According to HSE06+SOC, n-type carriers in BaIn₂(P₂O₇)₂ [C2/c, no. 15] has an absolute Seebeck coefficient S(T = 600 K) at doping level N = 1e+18 cm⁻³ of -494 μV/K, an absolute Seebeck coefficient S(T = 600 K) at doping level N = 1e+19 cm⁻³ of -299 μV/K and an absolute Seebeck coefficient S(T = 600 K) at doping level N = 1e+20 cm⁻³ of -125 μV/K.

According to r2SCAN+SOC, n-type carriers in MgSnF₄ [P1̄, no. 2] has an absolute Seebeck coefficient S(T = 600 K) at doping level N = 1e+18 cm⁻³ of -751 μV/K, an absolute Seebeck coefficient S(T = 600 K) at doping level N = 1e+19 cm⁻³ of -552 μV/K, an absolute Seebeck coefficient S(T = 600 K) at doping level N = 1e+20 cm⁻³ of -355 μV/K and an absolute Seebeck coefficient S(T = 600 K) at doping level N = 1e+21 cm⁻³ of -165 μV/K.

At the r2SCAN+SOC level, n-type carriers in AgScMo₂O₈ [P3̄m1, no. 164] shows an absolute Seebeck coefficient S(T = 600 K) at doping level N = 1e+18 cm⁻³ of -788 μV/K, an absolute Seebeck coefficient S(T = 600 K) at doping level N = 1e+19 cm⁻³ of -590 μV/K, an absolute Seebeck coefficient S(T = 600 K) at doping level N = 1e+20 cm⁻³ of -392 μV/K and an absolute Seebeck coefficient S(T = 600 K) at doping level N = 1e+21 cm⁻³ of -198 μV/K.

At the HSE06+SOC level, hole transport in TlAlF₄ [C2/c, no. 15] (remark: The holes are so heavy that they may hop rather than move in bands, which the calculation assumes) shows an absolute Seebeck coefficient S(T = 600 K) at doping level N = 1e+18 cm⁻³ of 843 μV/K, an absolute Seebeck coefficient S(T = 600 K) at doping level N = 1e+19 cm⁻³ of 645 μV/K, an absolute Seebeck coefficient S(T = 600 K) at doping level N = 1e+20 cm⁻³ of 446 μV/K and an absolute Seebeck coefficient S(T = 600 K) at doping level N = 1e+21 cm⁻³ of 245 μV/K.